Calculated properties

At the r2SCAN level, La3NiSi3 [Imm2, No. 44] shows a shear elastic modulus of 34 GPa and an elastic modulus (E) of 88 GPa.
According to r2SCAN+rVV10, C8H9CoNO6 [P-1, No. 2] has a shear elastic modulus of 12.4 GPa, an elastic modulus (E) of 32.6 GPa, a Poisson's ratio of 0.31, a mass per unit volume of 2.01 g/cm3, a bulk modulus −V(∂P/∂V) of 22.5 GPa and a universal anisotropic index of 4.2.
At the r2SCAN level, MnRhGe [Pnma, No. 62] shows a shear elastic modulus of 55 GPa and an elastic modulus (E) of 146 GPa.
According to r2SCAN, NbV4W5 [P4/mmm, No. 123] has a shear elastic modulus of 62.1 GPa, an elastic modulus (E) of 172 GPa, a Poisson's ratio of 0.39, a mass per unit volume of 13.5 g/cm3, a bulk modulus −V(∂P/∂V) of 254 GPa and a universal anisotropic index of 0.69.
At the r2SCAN level, Ag4Au4Sn [I4/mmm, No. 139] shows a shear elastic modulus of 22.7 GPa, an elastic modulus (E) of 63.8 GPa, a Poisson's ratio of 0.41, a mass per unit volume of 13.7 g/cm3, a bulk modulus −V(∂P/∂V) of 116 GPa and a universal anisotropic index of 1.5.
At the r2SCAN level, LaYGe2 [Amm2, No. 38] shows a shear elastic modulus of 46.6 GPa, an elastic modulus (E) of 116 GPa, a Poisson's ratio of 0.24, a mass per unit volume of 6.19 g/cm3, a bulk modulus −V(∂P/∂V) of 74.4 GPa and a universal anisotropic index of 0.63.
At the r2SCAN level, gamma-brass Ag5Cd8 shows a shear elastic modulus of 41.5 GPa, an elastic modulus (E) of 106 GPa, a Poisson's ratio of 0.28, a mass per unit volume of 9.51 g/cm3, a bulk modulus −V(∂P/∂V) of 79.9 GPa and a universal anisotropic index of 0.00.
According to r2SCAN, PdPt2Cu [Imma] has a shear elastic modulus of 77.1 GPa, an elastic modulus (E) of 207 GPa, a Poisson's ratio of 0.35, a mass per unit volume of 16.2 g/cm3, a bulk modulus −V(∂P/∂V) of 225 GPa and a universal anisotropic index of 0.55.